LiNbO3-type MgTiO3
functional: r2SCAN, static, by perturbation theory
powder average of the second-order non-linear coefficient d at zero frequency: 11.53 pm/V
largest zero-frequency second-harmonic coefficient d for co-polarized fields: 22.41 pm/V

Na2HfH6 (P-62m)
functional: r2SCAN, static, by perturbation theory
powder average of the second-order non-linear coefficient d at zero frequency: 1.08 pm/V
largest zero-frequency second-harmonic coefficient d for co-polarized fields: 1.56 pm/V

KAlHF3 (P4bm)
functional: r2SCAN, static, by perturbation theory
powder average of the second-order non-linear coefficient d at zero frequency: 0.59 pm/V
largest zero-frequency second-harmonic coefficient d for co-polarized fields: 0.71 pm/V